According to HSE06+D3(BJ), Mo2Re2S7Te in Pm has a unit cell volume of 205.9 Å³ and a number of atoms in the cell of 12.

At the GGA-PBE level, Mn3Fe3Sn2N2 in P-4m2, #115 shows a unit cell volume of 119.9 Å³ and a number of atoms in the cell of 10.

At the GGA-PBE level, BaTiTe3 in P6_3/mmc, #194 shows a unit cell volume of 323.9 Å³ and a number of atoms in the cell of 10.

According to r²SCAN, Cs2TiO3 in Cmce, #64 has a unit cell volume (48 atoms) of 1089 Å³.

At the vdW-DF3-opt2 level, Pd2Te in I4/mmm, #139 shows a unit cell volume (Z = 2) of 107.6 Å³.

At the PET-MAD-S 1.6 (machine-learned potential) level, 14H-SiC shows a unit cell volume (28 atoms) of 289.8 Å³.

According to MACE-MPA-0 (machine-learned potential), VPd2Zn in Fmmm, #69 has a unit cell volume (16 atoms) of 232.6 Å³.

At the MACE-MPA-0 (machine-learned potential) level, PdLi3 in Pm-3m, #221 shows a unit cell volume of 60.11 Å³, a number of atoms in the cell of 4 and a volume per atom of 15.03 Å³.

According to r2SCAN+SOC, ZrAg4 in I4/m has a unit cell volume of 179.6 Å³ and a number of formula units Z of 2.

At the HSEsol level, NaCaCdAs in F-43m shows a unit cell volume (Z = 4) of 378.9 Å³.

According to r²SCAN, Cd4Zn2TeS5 in C2, #5 has a unit cell volume (Z = 2) of 593.1 Å³.

According to r²SCAN, Pt9Au6B2 in P31m has a unit cell volume of 258.9 Å³ and a number of formula units Z of 1.